ordered Mg<sub>0.5</sub>Cd<sub>0.5</sub>PbO<sub>2</sub> in P4mm by rev-vdW-DF2 -> conventional cell volume (8 atoms) 141.6 Å³, volume per atom 17.70 Å³
ScVAsSe<sub>2</sub> in P2/m by r2SCAN+rVV10 -> conventional cell volume (80 atoms) 1687 Å³
AgRu<sub>2</sub> in P6<sub>3</sub>/mmc by r2SCAN -> conventional cell volume 89.19 Å³, number of formula units Z 2
ScAlO<sub>3</sub> in R32 by LDA -> conventional cell volume (hexagonal axes) 294.5 Å³, number of formula units Z 6
GaAlP<sub>2</sub> in Pmn2<sub>1</sub> by PBE -> conventional cell volume 166.8 Å³, number of formula units Z 2, volume per atom 20.86 Å³
Ge<sub>3</sub>Te<sub>2</sub>Se<sub>6</sub> in Cccm by r2SCAN+rVV10 -> conventional cell volume 1359 Å³, number of formula units Z 4
K<sub>2</sub>RbAsF<sub>6</sub> in Fm-3m by r2SCAN -> conventional cell volume (Z = 4) 792.6 Å³
Mg3Cd5O8 in Pm by MACE-MPA-0 (machine-learned potential) -> conventional cell volume 240.0 Å³, number of formula units Z 1
LaI2F in R3m by r2SCAN+rVV10 -> conventional cell volume (hexagonal axes, 12 atoms) 374.6 Å³
Mg<sub>2</sub>WSe<sub>5</sub> in Pca2<sub>1</sub> by r2SCAN+rVV10 -> conventional cell volume 754.9 Å³, number of atoms in the cell 32, volume per atom 23.59 Å³
AgMo7 in Im-3m by EAM (force field) -> conventional cell volume (Z = 2) 255.1 Å³
MnP-type PdGe by MACE-MPA-0 (machine-learned potential) -> conventional cell volume 131.8 Å³, number of formula units Z 4
L12 TaIr<sub>3</sub> in Pm-3m by PBEsol -> conventional cell volume 58.65 Å³, number of atoms in the cell 4, volume per atom 14.66 Å³
RbKNaSb in P-3m1 by PBEsol -> conventional cell volume 307.5 Å³, number of formula units Z 2
ordered Hf<sub>0.5</sub>Zr<sub>0.5</sub>Mo<sub>2</sub> in F-43m by AM05 -> conventional cell volume (24 atoms) 422.8 Å³
La<sub>2</sub>GeP<sub>2</sub>O<sub>2</sub> in P-4m2 by r2SCANh -> conventional cell volume 138.7 Å³, number of atoms in the cell 7
Ac<sub>3</sub>SnC in Pm-3m by r2SCAN+rVV10 -> conventional cell volume (5 atoms) 159.8 Å³
TiNbRu<sub>6</sub> in P4/mmm by HSE06 -> conventional cell volume (Z = 1) 112.0 Å³
KIrS<sub>2</sub> in P-3m1 by r2SCAN -> conventional cell volume 81.34 Å³, number of atoms in the cell 4
MgLaNi<sub>2</sub>In<sub>2</sub> in P-3m1 by r2SCAN -> conventional cell volume (Z = 1) 124.1 Å³, volume per atom 20.68 Å³
Heusler ScNi<sub>2</sub>Sn in Fm-3m by PET-OMAD-S (machine-learned potential) -> conventional cell volume 235.3 Å³, number of atoms in the cell 16
Au in Fm-3m by r2SCAN -> conventional cell volume 70.26 Å³, number of atoms in the cell 4
Rb<sub>6</sub>ZnCl<sub>8</sub> in R-3 by r2SCAN+rVV10 -> conventional cell volume (hexagonal axes, Z = 3) 1381 Å³, volume per atom 30.69 Å³
CuBiO<sub>2</sub> in P2<sub>1</sub>/m by rev-vdW-DF2 -> conventional cell volume 130.7 Å³, number of formula units Z 2
CdSn<sub>2</sub>As<sub>2</sub> in R-3m by r2SCAN -> conventional cell volume (hexagonal axes) 370.2 Å³, number of formula units Z 3
Fe<sub>6</sub>ZnInN<sub>2</sub> in R-3m by r2SCAN -> conventional cell volume (hexagonal axes, 30 atoms) 348.6 Å³
Ti<sub>2</sub>Bi<sub>5</sub>S<sub>12</sub> in C2/m by r2SCAN+rVV10 -> conventional cell volume (Z = 2) 902.9 Å³
YAl2Si2 in P-3m1 by r2SCAN -> conventional cell volume 99.90 Å³, number of formula units Z 1
HfZrO4 in Pmmn by r2SCAN -> conventional cell volume (12 atoms) 133.4 Å³
Hf<sub>3</sub>Hg<sub>2</sub>B<sub>4</sub> in P-6m2 by r2SCAN+rVV10 -> conventional cell volume 124.6 Å³, number of formula units Z 1
Pt<sub>2</sub>GeSi in Pmma by PBE -> conventional cell volume 125.0 Å³, number of formula units Z 2, volume per atom 15.63 Å³
KBaP in F-43m by r2SCAN -> conventional cell volume (12 atoms) 445.8 Å³, volume per atom 37.15 Å³